Simulation summary

When AgHg2GaSe4 (I-42m) is calculated with r2SCAN+rVV10, the unit cell volume is 426.9 Å³ and the number of atoms in the cell is 16. When Ni9Ga3B2C (P-3m1) is calculated with r²SCAN, the unit cell volume (15 atoms) is 160.7 Å³ and the volume per atom is 10.71 Å³. When Sc2C (P-3m1) is calculated with r²SCAN, the unit cell volume is 54.15 Å³ and the number of formula units Z is 1. We ran r2SCAN+rVV10 on ScCoPdIn (F-43m) and found that its unit cell volume (Z = 4) is 261.2 Å³. We ran MACE-MPA-0 (machine-learned potential) on HfSn3O8 (Pm) and found that its unit cell volume (Z = 1) is 169.5 Å³. When TaFe7Co24 (Pm-3m) is calculated with r²SCAN, the unit cell volume is 359.4 Å³, the number of formula units Z is 1 and the volume per atom is 11.23 Å³. We ran r2SCAN+rVV10 on La2SeO5 (Aem2) and found that its unit cell volume is 1053 Å³ and its number of atoms in the cell is 64. When Mg2SSe (P-4m2) is calculated with PW91, the unit cell volume is 99.44 Å³ and the number of formula units Z is 1. We ran r²SCAN on SrPdZnAs2 (I-4m2) and found that its unit cell volume is 206.2 Å³ and its number of formula units Z is 2. When Mg7Al3 (C2/m) is calculated with r²SCAN, the unit cell volume (20 atoms) is 405.6 Å³. We ran r²SCAN on NaSbTeO6 (P-31c) and found that its unit cell volume is 241.7 Å³, its number of formula units Z is 2 and its volume per atom is 13.43 Å³. When BaCaLa2Au (P4/mmm) is calculated with optB88-vdW, the unit cell volume is 201.7 Å³ and the number of atoms in the cell is 5.